Simulation summary

When TlHf21Sb13N15 (R3, rhombohedral) is calculated with r2SCAN, the unit-cell volume (hexagonal axes, 150 atoms) is 2972 Å³.

We ran MACE-MPA-0 (machine-learned potential) on Sc3GaO (Pmmm) and found that its volume of the conventional unit cell (Z = 1) is 85.55 Å³.

We ran r2SCAN on TeO2 (C2) and found that its unit cell volume is 191.0 Å³ and its number of formula units Z is 4.

We ran r2SCAN on YPtAl5 intermetallic (P4/mmm, tetragonal) and found that its unit cell volume (Z = 1) is 127.6 Å³.

We ran r2SCAN on the thallium lead lutetium fluoride TlPbLuF6 (F-43m, cubic) and found that its volume of the conventional unit cell (36 atoms) is 756.4 Å³ and its volume per atom is 21.01 Å³.

We ran PBEsol on Cu3Au-type PtCu3 and found that its unit cell volume (Z = 1) is 49.75 Å³.

We ran r2SCAN on HoMn2 intermetallic (P6_3/mmc, hexagonal) and found that its cell volume is 236.2 Å³ and its number of formula units Z is 4.

We ran PET-OMat-S (machine-learned potential) on HfBC (P6_3/mmc, hexagonal) and found that its cell volume V is 56.69 Å³, its number of formula units Z is 2 and its volume per atom is 9.448 Å³.